{"compound": "Ga2GeNi2", "space_group": "P-3m1", "method": "r2SCAN meta-GGA", "energy above hull [meV/atom]": 51, "cohesive energy [eV/atom]": 4.08, "states at Fermi level [per eV per atom]": 0.27, "unenhanced Sommerfeld coefficient [mJ/(mol K²)]": 3.15, "density [g/cm³]": 7.99}
{"compound": "Zr3Zn5", "space_group": "Cmcm", "method": "r2SCAN meta-GGA", "energy above hull [meV/atom]": 45, "cohesive energy [eV/atom]": 3.37, "states at Fermi level [per eV per atom]": 0.61, "unenhanced Sommerfeld coefficient [mJ/(mol K²)]": 11.52, "density [g/cm³]": 7.16}